Simulation summary

r2SCAN+rVV10 predicts that monoclinic Ni3CoSe8 (C2/m, monoclinic) has a formation energy relative to the convex hull of 1 meV/atom, an atomization energy per atom of 3.79 eV atom⁻¹, a Fermi-level density of states of 0.28 per eV per atom, a band-structure Sommerfeld coefficient γ_band of 7.8 mJ/(mol K²) and a crystal density of 6.64 g/cm^3.
r2SCAN meta-GGA gives orthorhombic MgGaON (Pca2_1, orthorhombic) a CV at 50 K of 6.4 J/(mol K), a CV at 100 K of 23.2 J/(mol K), a CV at 200 K of 53.2 J/(mol K), a CV at 298 K of 71.6 J/(mol K), a CV at 600 K of 90.8 J/(mol K) and a CV at 1000 K of 96.4 J/(mol K).
PBEsol+DMFT predicts that an ultrathin sheet of alpha-ruthenium(III) iodide (RuI3) (R-3, rhombohedral) (2-layer) has an electronic heat capacity coefficient of 14.812 mJ/(mol K²).
r2SCAN meta-GGA gives tetragonal Ni9RuAl2 (P4/mmm, tetragonal) a formation energy relative to the convex hull of 36 meV/atom, an atomization energy per atom of 4.86 eV atom⁻¹, a Fermi-level density of states of 0.72 per eV per atom, a band-structure Sommerfeld coefficient γ_band of 20.3 mJ/(mol K²) and a crystal density of 8.46 g/cm^3.
r2SCAN meta-GGA predicts that As2O5 (P212121) has a phonon contribution to the entropy (T = 50 K) of 5.6 J/(mol K), a phonon contribution to the entropy (T = 100 K) of 22.4 J/(mol K), a phonon contribution to the entropy (T = 200 K) of 65.8 J/(mol K), a phonon contribution to the entropy (T = 298 K) of 107.8 J/(mol K), a phonon contribution to the entropy (T = 600 K) of 204.4 J/(mol K) and a phonon contribution to the entropy (T = 1000 K) of 287.0 J/(mol K). In experiments on it, the standard entropy is 105 J/(mol K) (298 K).
r2SCAN meta-GGA predicts that triclinic VAu3Al (P-1, triclinic) has a formation energy relative to the convex hull of 16 meV/atom, an atomization energy per atom of 3.97 eV atom⁻¹, a Fermi-level density of states of 0.38 per eV per atom, a band-structure Sommerfeld coefficient γ_band of 4.50 mJ/(mol K²), a crystal density of 13.65 g/cm^3 and a heat of formation with spin-orbit effects included of -0.285 eV atom⁻¹.
PBEsol+DMFT gives the (010) surface plane of monoclinic Fe2Co2Al7 (C2/m, monoclinic) (t_film = 11.1 Å) an electronic heat capacity coefficient of 52.55 mJ/(mol K²).
r2SCAN meta-GGA predicts that orthorhombic Sr3CaO4 (Cmmm, orthorhombic) has a CV at 50 K of 31.2 J/(mol K), a CV at 100 K of 92.0 J/(mol K), a CV at 200 K of 155.2 J/(mol K), a CV at 298 K of 176.8 J/(mol K), a CV at 600 K of 193.6 J/(mol K) and a CV at 1000 K of 197.6 J/(mol K).
r2SCAN meta-GGA predicts that Sc2MnRh3 (Cmmm) has a formation energy relative to the convex hull of 12 meV/atom, an atomization energy per atom of 5.49 eV atom⁻¹, a Fermi-level density of states of 0.29 per eV per atom, a band-structure Sommerfeld coefficient γ_band of 4.02 mJ/(mol K²) and a crystal density of 8.03 g/cm^3.
r2SCAN meta-GGA gives Y2Ni2Si (Immm) a formation energy relative to the convex hull of 9 meV/atom, an atomization energy per atom of 5.09 eV atom⁻¹, a Fermi-level density of states of 0.69 per eV per atom, a band-structure Sommerfeld coefficient γ_band of 8.15 mJ/(mol K²) and a crystal density of 6.04 g/cm^3.
PBEsol+DMFT gives the (001) surface plane of tetragonal PtNiSi (P4/nmm, tetragonal) (t_film = 12.0 Å) an electronic heat capacity coefficient of 1.908 mJ/(mol K²).
r2SCAN meta-GGA predicts that monoclinic Y2Pt2Al3 (C2/m, monoclinic) has a formation energy relative to the convex hull of 67 meV/atom, an atomization energy per atom of 5.42 eV atom⁻¹, a Fermi-level density of states of 0.52 per eV per atom, a band-structure Sommerfeld coefficient γ_band of 8.68 mJ/(mol K²), a crystal density of 7.91 g/cm^3 and a heat of formation with spin-orbit effects included of -1.076 eV atom⁻¹.
r2SCAN meta-GGA gives orthorhombic PdIn (Cmcm, orthorhombic) a formation energy relative to the convex hull of 52 meV/atom, an atomization energy per atom of 3.77 eV atom⁻¹, a Fermi-level density of states of 0.33 per eV per atom, a band-structure Sommerfeld coefficient γ_band of 1.54 mJ/(mol K²) and a crystal density of 10.25 g/cm^3.
DFT (PBEsol) predicts that VW2N3 (P-62c) has a mean linear expansion coefficient α at room temperature of 5.189 ppm/K, a Grüneisen constant γ at room temperature of 1.838, a CP(T = 300 K) of 115.86 J/(mol K) and a S_298.15 of 102.96 J/(mol K).
r2SCAN meta-GGA predicts that MgCu2In2 (Pmmn) has a formation energy relative to the convex hull of 10 meV/atom, an atomization energy per atom of 2.97 eV atom⁻¹, a Fermi-level density of states of 0.28 per eV per atom, a band-structure Sommerfeld coefficient γ_band of 3.25 mJ/(mol K²) and a crystal density of 6.89 g/cm^3.
r2SCAN meta-GGA predicts that tetragonal Ca2MgAuN (P4/mmm, tetragonal) has a formation energy relative to the convex hull of 87 meV/atom, an atomization energy per atom of 3.60 eV atom⁻¹, a Fermi-level density of states of 0.48 per eV per atom, a band-structure Sommerfeld coefficient γ_band of 5.65 mJ/(mol K²), a crystal density of 5.28 g/cm^3 and a heat of formation with spin-orbit effects included of -0.797 eV atom⁻¹.